TlIn3O3(OH)5F (Pmn21)
functional: HSE06+D3
magnetic moment: 0.00 μB per formula unit

CoInF7 (C222_1, orthorhombic)
functional: r2SCAN+U+rVV10
remark: the magnetic order is undecided
magnetic moment: 1.00 μB per formula unit

Mn2ZrTiO6 (R3, rhombohedral)
functional: PBE+U
magnetic moment: 0.00 μB per formula unit

TiTa63N64 (Fm-3m, cubic)
functional: r²SCAN
magnetic moment: 0.00 μB per formula unit

MnIrAl2 (P4/mmm, tetragonal)
functional: r²SCAN
magnetic moment: 2.67 μB per formula unit

LaFe2Pb (P63/mmc)
functional: MGGAC
remark: another spin order may be lower
magnetic moment: 4.31 μB per formula unit

Y3Ir (Pnma, orthorhombic)
functional: r²SCAN
magnetic moment: 0.00 μB per formula unit

AgInZrTe4 (Pm)
functional: r2SCAN+rVV10
magnetic moment: 0.00 μB per formula unit